Computed values

r2SCAN predicts that TiTaNbRh intermetallic (F4̄3m) has a σ_abs/V for a small spherical nanoparticle in water at λ = 400–700 nm of 10 μm²/μm³ and a σ_abs/V for a small spherical nanoparticle in water at λ = 700–1350 nm of 2.9 μm²/μm³. r2SCAN gives Mg6Rh5Ag (Cmmm) a σ_abs/V for a small spherical nanoparticle in water at λ = 400–700 nm of 23 μm²/μm³ and a σ_abs/V for a small spherical nanoparticle in water at λ = 700–1350 nm of 5.9 μm²/μm³. r2SCAN gives La3Pt4Ge2 (C2/m) a σ_abs/V for a small spherical nanoparticle in water at λ = 400–700 nm of 19 μm²/μm³ and a σ_abs/V for a small spherical nanoparticle in water at λ = 700–1350 nm of 5.8 μm²/μm³. r2SCAN gives YIr₁₂B₆ (yttrium iridium boride) (R3̄m) a σ_abs/V for a small spherical nanoparticle in water at λ = 400–700 nm of 11 μm²/μm³ and a σ_abs/V for a small spherical nanoparticle in water at λ = 700–1350 nm of 4.0 μm²/μm³. r2SCAN+rVV10 gives C₁₈H₈N₄Se₂Te₂ (P1̄) a σ_abs/V for a small spherical nanoparticle in water at λ = 400–700 nm of 6.7 μm²/μm³ and a σ_abs/V for a small spherical nanoparticle in water at λ = 700–1350 nm of 4.1 μm²/μm³. r2SCAN+rVV10 gives Ag3SF6 (Cmc21) a σ_abs/V for a small spherical nanoparticle in water at λ = 400–700 nm of 8.5 μm²/μm³ and a σ_abs/V for a small spherical nanoparticle in water at λ = 700–1350 nm of 12 μm²/μm³. r2SCAN predicts that ZrNbW₆ intermetallic (P4/mmm) has a σ_abs/V for a small spherical nanoparticle in water at λ = 400–700 nm of 12 μm²/μm³ and a σ_abs/V for a small spherical nanoparticle in water at λ = 700–1350 nm of 4.4 μm²/μm³. r2SCAN gives YRuGe (yttrium ruthenium germanide) (Pnma) a σ_abs/V for a small spherical nanoparticle in water at λ = 400–700 nm of 15 μm²/μm³ and a σ_abs/V for a small spherical nanoparticle in water at λ = 700–1350 nm of 5.4 μm²/μm³. r2SCAN predicts that CoGa2Al6 (Immm) has a σ_abs/V for a small spherical nanoparticle in water at λ = 400–700 nm of 5.9 μm²/μm³ and a σ_abs/V for a small spherical nanoparticle in water at λ = 700–1350 nm of 6.0 μm²/μm³. r2SCAN predicts that Hf₄CuSi (hafnium copper silicide) (P4/mcc) has a σ_abs/V for a small spherical nanoparticle in water at λ = 400–700 nm of 17 μm²/μm³ and a σ_abs/V for a small spherical nanoparticle in water at λ = 700–1350 nm of 5.7 μm²/μm³. r2SCAN predicts that Cu₄In₃Sn intermetallic (Pmm2) has a σ_abs/V for a small spherical nanoparticle in water at λ = 400–700 nm of 10 μm²/μm³ and a σ_abs/V for a small spherical nanoparticle in water at λ = 700–1350 nm of 2.4 μm²/μm³. r2SCAN+rVV10 gives Ta2RhTe6 (C2/m) a σ_abs/V for a small spherical nanoparticle in water at λ = 400–700 nm of 15 μm²/μm³ and a σ_abs/V for a small spherical nanoparticle in water at λ = 700–1350 nm of 8.5 μm²/μm³. r2SCAN gives TiVCrMn intermetallic (P4mm) a σ_abs/V for a small spherical nanoparticle in water at λ = 400–700 nm of 9.6 μm²/μm³ and a σ_abs/V for a small spherical nanoparticle in water at λ = 700–1350 nm of 6.1 μm²/μm³. r2SCAN predicts that Hf₃NiGa₂Al₃ intermetallic (P6̄2m) has a σ_abs/V for a small spherical nanoparticle in water at λ = 400–700 nm of 11 μm²/μm³ and a σ_abs/V for a small spherical nanoparticle in water at λ = 700–1350 nm of 4.6 μm²/μm³. r2SCAN predicts that IrZnIn2 (P63/mmc) has a σ_abs/V for a small spherical nanoparticle in water at λ = 400–700 nm of 13 μm²/μm³ and a σ_abs/V for a small spherical nanoparticle in water at λ = 700–1350 nm of 7.0 μm²/μm³. r2SCAN predicts that Y2NiSe (Cmcm) has a σ_abs/V for a small spherical nanoparticle in water at λ = 400–700 nm of 27 μm²/μm³ and a σ_abs/V for a small spherical nanoparticle in water at λ = 700–1350 nm of 8.2 μm²/μm³.